Calculated properties

yellow-phase caesium lead triiodide, on the r2SCAN+rVV10 structure / PBEsol with ACBN0's U's / calculated band gap 3.35 eV
Fe3CuSb8 (P2/m) / DFT-r2SCAN / nearest neighbours (Fe–Sb) 2.53 Å / nearest neighbours (Cu–Sb) 2.67 Å
Na4ZnP2 (R-3m) / DFT-HSE06 / calculated least direct gap 1.76 eV
AmMoO5 (P21/c) / DFT-r2SCAN / volume 14.2 Å³/atom
Y4MnSe7 (Cm) / r2SCAN+rVV10 shifted to the HSE06 gap / refractive index at long wavelengths 2.70 / electronic permittivity 7.31 / refractive index at 589 nm 2.98 / birefringence at long wavelengths 0.077 / birefringence at 589 nm 0.133 / onset of direct absorption at 1 per μm 2.14 eV
Y3Ir2Ge3 (Cmcm) / DFT-r2SCAN / mean Bader basin volume (Y) 15.4 Å³ / mean Bader basin volume (Ir) 25.5 Å³ / mean Bader basin volume (Ge) 21.3 Å³
Mg3S2Se(010) surface (Immm), 10.6 Å film / TASK / surface electron affinity 0.77 eV
RbWOBr4 (C2/m) / DFT-HSE06 / sizes of the largest moments within atomic spheres (W) 0.41 μB
HgCdTe (Hg fraction 0.125)/HgCdTe (Hg fraction 0.6875) heterojunction, strained to CdTe (110) / HSE06+SOC / electron barrier from the first layer into the second -0.638 eV / hole barrier from the first layer into the second -0.269 eV / calculated first layer's gap 1.013 eV / calculated second layer's gap 0.107 eV
CsAg(BF4)2 (R-3) / DFT-r2SCAN / field gradient Vzz (Cs) 1.48 ×10²¹ V/m² / field gradient's asymmetry (Cs) 0.00 / quadrupole coupling size (Cs) 0.123 MHz / highest NQR line (Cs) 0.026 MHz / field gradient Vzz (Ag) 0.65 ×10²¹ V/m² / field gradient's asymmetry (Ag) 0.00
PrDyS3 (Pnma) / DFT-HSE06 (remark: 4f levels left out) / calculated least direct gap 1.49 eV
K2LiAlH6 (Fm-3m), neutral Li vacancy, 40-atom cell, from the pure elements / MACE-MPA-0 (machine-learned potential) / formation energy 1.25 eV
Sc2RuAl (P4/mmm) / DFT-r2SCAN / mean Bader basin volume (Sc) 11.0 Å³ / mean Bader basin volume (Ru) 26.7 Å³ / mean Bader basin volume (Al) 21.9 Å³
zinc-blende ZnS / r2SCAN+rVV10 / density 4.18 g/cm³ / cohesive energy 3.35 eV/atom [measured: density = 4.08 g/cm³ (zincblende, theoretical (fully dense)), cohesive energy = 609 kJ/mol (zinc blende)]
C6H7BrClN (Pca21) / r2SCAN+rVV10 / formation energy -0.18 eV/atom
LiZrPtTl (F-43m) / DFT-HSE06 / calculated least direct gap 2.08 eV / calculated band gap with spin-orbit coupling 1.31 eV / calculated least direct gap with spin-orbit coupling 2.05 eV
RbSbTe2 (R3m) / DFT-r2SCAN / electron effective mass 0.16 m_e
Sr2ZnF2 (I4/mmm), (101) surface / DFT-r2SCAN / work function 2.44 eV
CeAl2Ge2 (P-3m1) / DFT-r2SCAN / permittivity at 633 nm (ε1) 10 / permittivity at 633 nm (ε2) 15
In3AsSe2 (I4/mmm) / r2SCAN+rVV10 / bulk modulus 67 GPa
spinel ZnFe2O4 (Fd-3m) / r2SCAN+U / largest spin moment within a sphere 4.01 μB / best other order less best altermagnet -15 meV per magnetic atom [measured: ordered moment = 4 μB (spinel, for Fe, extrapolated to 0 K)]
Ca(H2PO4)2·H2O (P-1) / r2SCAN+rVV10 / bulk over shear modulus 2.16 / longitudinal sound speed 5.62 km/s / transverse sound speed 3.01 km/s / mean sound speed 3.36 km/s / Debye temperature 462 K / minimum lattice thermal conductivity 1.4 W/(m K)
Ti2C (Fd-3m) / DFT-r2SCAN / lattice constant a 8.620 Å [measured: a = 8.6 Å (ordered carbon vacancies, 33 at.% C)]
CaLaN4 (C2) / r2SCAN+SOC / volume 13.9 Å³/atom